DFT results

Formula; Space group; Case; Method; Remark; Result
trigonal Mg2CaN2; P-3m1; V_Mg center; r²SCAN with HSE06 band edges; -; 300 K emission peak width (FWHM) for capture of a CBM electron by the -1 charge state 0.47 eV
α-GeSe; -; O_Se center; r²SCAN+rVV10 with HSE06 band edges; -; FWHM at 300 K of the luminescence from hole capture by a centre of charge -2 0.35 eV
cotunnite HfO2; Pnma; V_Hf center; r²SCAN with HSE06 band edges; -; 300 K emission peak width (FWHM) for capture of a CBM electron by the -3 charge state 0.63 eV
triclinic Pr3Rb3P4S16; P-1; Rb_Pr center, 2i position, fractional coordinates 0.26, 0.72, 0.26; r²SCAN+rVV10 with HSE06 band edges; -; 300 K emission peak width (FWHM) for capture of a CBM electron by the -1 charge state 0.49 eV
KDyS2; R-3m; P on S's site; r²SCAN+rVV10 with HSE06 band edges; -; 300 K emission peak width (FWHM) for capture of a CBM electron by the 0 charge state 0.40 eV
rhombohedral Rb2CdSe2O6; R-3m; Cl_O center; r²SCAN with HSE06 band edges; -; 300 K emission peak width (FWHM) for capture of a CBM electron by the +1 charge state 0.75 eV
3C-GaP; -; P_i center; HSE06 hybrid DFT; further charges may be stable; FWHM at 300 K of the luminescence from hole capture by a centre of charge -1 0.30 eV
4H-ZnS; P6_3mc; V_S center, 2b site (1/3, 2/3, 0.44); r²SCAN with HSE06 band edges; -; FWHM at 300 K of the luminescence from hole capture by a centre of charge +1 0.59 eV
zircon-type VLuO4; -; vanadium on the lutetium site; r²SCAN with HSE06 band edges; -; 300 K emission peak width (FWHM) for capture of a CBM electron by the +1 charge state 0.60 eV
triclinic TaZnO3F; P-1; O_F center; r²SCAN with HSE06 band edges; further charges may be stable; 300 K emission peak width (FWHM) for capture of a CBM electron by the 0 charge state 0.73 eV
monoclinic Mg3Te2Se; Cc; Li_Mg center, Wyckoff position 4a (0, 0.07, 0); r²SCAN+rVV10 with HSE06 band edges; further charges may be stable; 300 K emission peak width (FWHM) for capture of a CBM electron by the 0 charge state 0.44 eV
ZrHfO4; P2_1; Ce_Zr center; r²SCAN with HSE06 band edges; -; FWHM at 300 K of the luminescence from hole capture by a centre of charge -1 0.62 eV
Li5ReO6; C2/m; interstitial O; r²SCAN with HSE06 band edges; -; FWHM at 300 K of the luminescence from hole capture by a centre of charge 0 0.73 eV
triclinic Hf2ON2; P1; Fe_Hf center, Wyckoff position 1a (0.53, 0.76, 0.72); r²SCAN with HSE06 band edges; further charges may be stable; FWHM at 300 K of the luminescence from hole capture by a centre of charge -2 0.52 eV
alpha-Si3N4; P31c; Ca on Si's site, site 6c at 0.08 0.51 0; HSE06 hybrid DFT; -; 300 K emission peak width (FWHM) for capture of a CBM electron by the -1 charge state 0.72 eV
monoclinic ZrSe3; P2_1/m; P_Se center, Wyckoff position 2e at (0.04, 0.25, 0.83); r²SCAN+rVV10 with HSE06 band edges; -; 300 K emission peak width (FWHM) for capture of a CBM electron by the 0 charge state 0.27 eV
orthorhombic ZnMgSe2; Pmn2_1; Se_Zn center; r²SCAN+rVV10 with HSE06 band edges; -; FWHM at 300 K of the luminescence from hole capture by a centre of charge -1 0.52 eV
MoO3-II; P2_1/m; Ta_Mo center; r²SCAN+rVV10 with HSE06 band edges; further charges may be stable; 300 K emission peak width (FWHM) for capture of a CBM electron by the 0 charge state 0.67 eV
Ba2GaNbO6; Fm-3m; interstitial O; r²SCAN with HSE06 band edges; further charges may be stable; FWHM at 300 K of the luminescence from hole capture by a centre of charge -2 0.68 eV
triclinic V2Mg2O7; P-1; Mo_V center, 2i position, fractional coordinates 0.46, 0.15, 0.36; DD-RSH-CAM; further charges may be stable; 300 K emission peak width (FWHM) for capture of a CBM electron by the +1 charge state 0.86 eV
monoclinic Al2Cs3Sb3; P2_1/m; Al_Sb center, Wyckoff position 2e at (0.32, 0.25, 0.46); r²SCAN+rVV10 with HSE06 band edges; -; 300 K emission peak width (FWHM) for capture of a CBM electron by the +1 charge state 0.36 eV
orthorhombic BiAg2SbSe4; Imma; Te_Sb center; r²SCAN with HSE06 band edges; further charges may be stable; FWHM at 300 K of the luminescence from hole capture by a centre of charge 0 0.21 eV
monoclinic ZrO2; P21/c; interstitial Cl; DD-RSH-CAM; further charges may be stable; 300 K emission peak width (FWHM) for capture of a CBM electron by the 0 charge state 0.76 eV
monoclinic MoTmO4F; C2/m; Mg_Tm center; r²SCAN with HSE06 band edges; further charges may be stable; 300 K emission peak width (FWHM) for capture of a CBM electron by the 0 charge state 0.93 eV